DFT results

We ran r2SCAN on Ba3Sr7Ca2 (P2/m) and found that its net magnetisation is 0.08 μB per formula unit.
When Al2CuCo (No. 123) is calculated with PBE, the net magnetisation is 0.42 μB per formula unit.
When NbScO4 (No. 30) is calculated with r2SCAN+U, the net magnetisation is 0.00 μB per formula unit.
We ran SOGGA11 on FeSrF6 (No. 148) (remark: another spin order may be lower) and found that its net magnetisation is 2.0 μB per formula unit.
When Mn2BiI (P3m1) is calculated with PBEsol, the net magnetisation is 0.00 μB per formula unit.
When Na5VS4 (Pbca) is calculated with HSE06 (remark: the magnetic order is undecided), the net magnetisation is 2.0 μB per formula unit.
We ran r2SCAN+U on ludwigite-type Ni2CrO5B and found that its net magnetisation is 0.00 μB per formula unit.
When AgMnF6 (P-1) is calculated with PBE, the net magnetisation is 2.0 μB per formula unit.